Calculated properties

formula; symmetry; system; experiment; functional; remark; result
KNaTe (potassium sodium telluride); Pnma, orthorhombic; hydrogen interstitial defect; -; r2SCAN+rVV10 with HSE06 band edges; -; emission bandwidth at 300 K for hole capture by a center of charge -1 0.46 eV
MgS2O6·6H2O; P-1; -; -; r2SCAN+rVV10; -; "H 1s PDOS per atom integrated over occupied states 0.3; centroid of the occupied H 1s PDOS (E_VBM = 0) -6.41 eV; S 3p PDOS per atom integrated over occupied states 1.8; centroid of the occupied S 3p PDOS (E_VBM = 0) -6.23 eV; O 2p PDOS per atom integrated over occupied states 5.0; centroid of the occupied O 2p PDOS (E_VBM = 0) -2.88 eV"
SnCdCu₂Te₂S₂; Fmm2, orthorhombic; at 300 kelvin; -; r2SCAN+rVV10; -; "wavenumber below which vibrational modes carry 50% of the heat current 29 1/cm; wavenumber below which vibrational modes carry 90% of the heat current 63 1/cm"
Fe2IrPt9; P4/mmm; -; -; r2SCAN; -; "Fe-site Vzz -0.97 ×10²¹ V/m²; asymmetry parameter of the electric field gradient at Fe 0.52"
pyrochlore-type Zr₂La₂O₇; -; -; density 6.07 g/cm³ (pyrochlore, single crystal, X-ray density, X-ray diffraction); r2SCAN; -; "E_above_hull 0.0 meV atom⁻¹; cohesive energy (E_coh) 7.36 eV per atom; density ρ 6.01 g cm⁻³"
Ba-Ag-Zn compound BaAg₆Zn₂; P4/mmm, tetragonal; -; -; r2SCAN; -; "Drude plasma frequency 5.46 eV; rms Fermi velocity ⟨v_F²⟩^(1/2) 7.70 ×10⁵ m/s; product of resistivity and mean free path 13.9 ×10⁻¹⁶ Ω m²; ħω_p,min 5.36 eV; ωp,max 5.66 eV; resistivity × MFP along the best axis 13.1 ×10⁻¹⁶ Ω m²"
Sc₃ZrN₃ (scandium zirconium nitride); I4̄3m, cubic; -; -; r2SCAN; -; bulk elastic modulus 165 GPa
Hf-Co-Cu compound Hf₆Co₅Cu; Immm, orthorhombic; -; -; r2SCAN; -; "density of states at the Fermi level with spin-orbit coupling 0.42 per eV per atom; cohesion energy calculated with SO coupling 5.62 eV per atom"
SrBiO₄B; C2/m, monoclinic; -; -; r2SCAN; -; "avg. Bader vol. (Sr) 17.1 Å³; avg. Bader vol. (Bi) 18.9 Å³; avg. Bader vol. (B) 1.5 Å³; avg. Bader vol. (O) 15.2 Å³"
In3AlP4; P-43m; P vacancy; -; r2SCAN with HSE06 band edges; further charges may be stable; "ZPL energy for hole capture by the -1 charge state 1.23 eV; E_rel (h⁺ capture at q = -1) 0.47 eV; mean phonon energy ħω for hole capture at q = -1 17 meV; lower bound on the electron–phonon coupling strength (Huang–Rhys S) for hole capture at defect charge -1 28.0; classical barrier for nonradiative hole capture in charge state -1 0.30 eV; peak emission energy Eem for hole capture at charge -1 (if radiative) 0.75 eV"
ThK₂SeS₂; C2/m, monoclinic; at 300 kelvin; -; r2SCAN+rVV10; -; "wavenumber below which vibrational modes carry 50% of the heat current 41 1/cm; wavenumber below which vibrational modes carry 90% of the heat current 133 1/cm"
Ba₂IrNbO₆ (barium iridium niobium oxide); Fm3̄m, cubic; -; -; r2SCAN; -; "bandgap pressure coefficient αP 21.9 meV/GPa; calculated volume deformation potential of the band gap aV -4.08 eV; calculated derivative of the smallest direct gap with respect to ln V -4.09 eV; bulk modulus under hydrostatic loading 186 GPa"
TiN(001) on YF3(010) (β-YF3 structure); -; -; -; r2SCAN+rVV10 with HSE06 band edges; -; electron injection barrier 2.24 eV
EuSnS₂ (europium tin sulfide); P2₁/c, monoclinic; -; -; r2SCAN+rVV10; -; ΔEf -1.49 eV per atom
Bi₅Cu₄S₁₀ (bismuth copper sulfide); C2/m, monoclinic; -; -; r2SCAN; -; occupied S 3p band centre relative to EF -3.15 eV
Cu2MgTiSe4; I-42m; -; -; r2SCAN; -; "Cu 3d PDOS per atom integrated over occupied states 9.8; centroid of the occupied Cu 3d PDOS (E_VBM = 0) -1.63 eV; Ti 3d PDOS per atom integrated over occupied states 2.6; centroid of the occupied Ti 3d PDOS (E_VBM = 0) -2.35 eV; Se 4p PDOS per atom integrated over occupied states 4.9; centroid of the occupied Se 4p PDOS (E_VBM = 0) -3.18 eV"
KNdTe₂ (potassium neodymium telluride); R3̄m, rhombohedral; -; -; HSE06; -; "Seebeck tensor component Saa at 900 K without doping -81 uV/K; Sc (undoped, 900 K) -731 uV/K"
Ba₂YGaS₅ (barium yttrium gallium sulfide); P1̄, triclinic; -; -; r2SCAN+rVV10; -; "single-crystal elastic constant C44 25.3 GPa; single-crystal elastic constant C55 23.7 GPa; single-crystal elastic constant C66 30.6 GPa; single-crystal elastic constant C14 1.8 GPa; single-crystal elastic constant C15 -2.3 GPa; single-crystal elastic constant C16 -7.9 GPa"
Tl₅AmS₄ (thallium americium sulfide); C2/m, monoclinic; -; -; r2SCAN+rVV10; -; net spin moment 0.60 μB/atom
C₂₁H₁₄BrClN₂; P1̄, triclinic; chlorine-site vacancy; -; DD-RSH-CAM; -; "acceptor level (-1/0) above Ev 4.24 eV; acceptor level (-1/0) below Ec 1.13 eV"
β-NaFeO2-type SnMgN₂; -; -; -; r2SCAN; signs depend on the cell's orientation; "r33^ion 1.84 pm/V; r23^ion -0.86 pm/V; r42^ion -0.59 pm/V; r13^ion -0.79 pm/V; r51^ion -0.62 pm/V"
Rb₂Pt₃S₄ (rubidium platinum sulfide); Fmmm, orthorhombic; (001) in-plane biaxial strain of -3%; -; HSE06@PBE; -; calculated energy gap 2.31 eV
C₈H₁₅F₆N₂P; P2₁/m, monoclinic; -; -; r2SCAN+rVV10; -; "mh* (∥ b) 13 m0; effective hole mass along the crystallographic c axis 39 m0"
2L-Bi₃Se₄; -; -; -; r2SCAN+rVV10; this method failed a lab check: work of separation; work of separation W_sep 0.312 J/m²
Rb₆Ti₇Te₁₄ (rubidium titanium telluride); P3̄, trigonal; -; -; r2SCAN; the magnetic order is undecided; "max. atomic moment 0.90 Bohr magnetons; μ0M 0.08 T; energy change from FM to the most stable non-FM ordering 0.0 meV per magnetic atom"
Sr₃S₂Se; P3̄m1, trigonal; -; -; PET-MAD-S 1.6 (machine-learned potential); without LO-TO splitting; highest phonon wavenumber at q = 0 (without LO–TO splitting) 263 1/cm
CuAu-I ordered In₀.₅Ga₀.₅As; -; silicon incorporated on the gallium sublattice complexed with a hydrogen interstitial defect, ordered arrangement of the alloy atoms; -; HSE06; Si_Ga–H_i(+2) can rearrange into a lower defect; "transition level (0/+2) above Ev 0.28 eV; transition level (0/+2) below Ec 0.35 eV"
Ge3O4; P42/mbc; -; -; r2SCAN; -; energy offset between the first and second valence bands 0.00 eV
Sc-Pt-In compound Sc₄Pt₃In; P4/mmm, tetragonal; -; -; r2SCAN; -; V/N 18.7 A^3/atom
Li₃Ho₂BiSe₆ (lithium holmium bismuth selenide); C2/m, monoclinic; -; -; r2SCAN; -; "Bi-site Vzz -4.95 ×10²¹ V/m²; asymmetry parameter of the electric field gradient at Bi 0.42; unsigned quadrupole coupling constant (QCC) of Bi 50.5 MHz; highest NQR transition frequency for Bi 8.29 MHz"
C12H10ClIN2; P-1; -; -; r2SCAN+rVV10 shifted to the HSE06 gap; -; "calculated offset of the absorption onset above the band gap 0.07 eV; E_onset (direct absorption, α = 10/μm) 3.53 eV; direct optical absorption coefficient α at λ = 589 nm 0.00 per μm; maximum theoretical PV efficiency for a 0.5-micrometer-thick absorber (direct absorption only) 10.0 %"
C₁₅H₁₆O₄S; P1̄, triclinic; -; -; r2SCAN+rVV10; -; "single-crystal elastic constant C45 -3.6 GPa; single-crystal elastic constant C46 -0.7 GPa; single-crystal elastic constant C56 -0.1 GPa"